First-principles data

| Formula | Space group | Method | Result |
|---|---|---|---|
| trigonal Nb<sub>2</sub>W<sub>2</sub>S<sub>7</sub>Te | P3m1, trigonal | rev-vdW-DF2 | unit-cell volume 231.5 Å³; number of atoms in the cell 12 |
| monoclinic LaPbO<sub>2</sub>Cl | P2<sub>1</sub>/m, monoclinic | r2SCAN meta-GGA | unit-cell volume 227.2 Å³; number of formula units Z 2 |
| cubic RuAg | Pm-3m, cubic | r2SCAN-L | unit-cell volume 31.23 Å³; number of atoms in the cell 2 |
| rhombohedral MnIr<sub>2</sub>Ga<sub>4</sub> | R-3m, rhombohedral | DFT (PBEsol) | unit-cell volume (hexagonal axes, 21 atoms) 311.8 Å³ |
| Mn2SiGe | P21 | DFT (PBEsol) | unit-cell volume 94.54 Å³; number of formula units Z 2; volume per atom 11.82 Å³ |
| trigonal HfZrSbAs | P3m1, trigonal | r2SCAN meta-GGA | unit-cell volume 352.5 Å³; number of formula units Z 4 |
| cubic MgTbPb | F-43m, cubic | DFT (PBEsol) | unit-cell volume (12 atoms) 334.3 Å³ |
| Bi4Sb4SeS5Te6 | Pm | PET-OMAD-S+D3(BJ) (machine-learned potential) | unit-cell volume (20 atoms) 538.7 Å³; volume per atom 26.93 Å³ |
| orthorhombic TiCoSi | Pnma, orthorhombic | DFT (PBEsol) | unit-cell volume (Z = 4) 151.6 Å³ |
| monoclinic SnVSe<sub>4</sub> | C2/m, monoclinic | r2SCAN+rVV10 | unit-cell volume (Z = 2) 279.1 Å³ |
| orthorhombic Pb<sub>2</sub>AlTaO<sub>6</sub> | Pmm2, orthorhombic | SevenNet-0 (machine-learned potential) | unit-cell volume (Z = 1) 126.4 Å³ |
| rhombohedral BAl<sub>6</sub>P<sub>6</sub>Sb | R3m, rhombohedral | MACE-MPA-0 (machine-learned potential) | unit-cell volume (hexagonal axes, Z = 3) 863.0 Å³ |